First-principles data

crystal, symmetry, case, method, result
LiTlHPO3, C2, "C on O's site, site 4c at 0.14 0.19 0.27", HSE06, (4+/3+) thermodynamic transition level above the valence band edge 0.08 eV; (4+/3+) thermodynamic transition level below the conduction band edge 5.06 eV; (3+/2+) thermodynamic transition level above the valence band edge 0.83 eV; (3+/2+) thermodynamic transition level below the conduction band edge 4.31 eV; (2+/+) thermodynamic transition level above the valence band edge 1.54 eV; (2+/+) thermodynamic transition level below the conduction band edge 3.60 eV
Sn₇Fe₂La₃, P2/m, "Ba_{La} defect (next to 4 Fe and 10 Sn), 1-in-6 replacement", PBEsol, a-axis lattice constant 4.656 Å; length of lattice vector b 4.657 Å; unit cell dimension c 13.83 Å; average nearest-neighbor distance at the 14-coordinate dopant site 3.545 Å; change in average atomic volume 1.767 %
tetragonal Sr₄As₂O(001)/ferroelectric orthorhombic HfO₂(100) junction, -, -, r²SCAN+rVV10 with HSE06 band edges, valence band offset of Sr₄As₂O with respect to HfO₂ 3.38 eV; conduction band offset of Sr₄As₂O with respect to HfO₂ -0.92 eV
CuNi2CrO6, R-3m, -, r²SCAN+U, density 5.31 g/cm³; energy relative to competing phases 286 meV per atom; density of states at the Fermi energy 0.52 per eV per atom
Mg₃KCs₄F₁₂, Im3̄m, -, r2SCAN, real permittivity ε′ at 633 nm 1.9; Im(ε) at 633 nm 0.03
tetragonal WSi₂(110) covered by C15 NdMg₂(111), -, -, r²SCAN+rVV10, work of separation W_sep 2.90 J/m^2; minimum distance across the interface d_min 2.66 Å; work function difference (NdMg₂ minus WSi₂) -1.01 eV
CrInF₆, R3̄, -, r²SCAN+U, absolute difference between majority- and minority-spin VBM energies 2.25 eV; opposite-spin conduction band edge above the CBM 0.75 eV
3R-InSe, -, "freestanding sheet, layer count 1", G0W0+BSE, binding energy of the first direct exciton 0.515 eV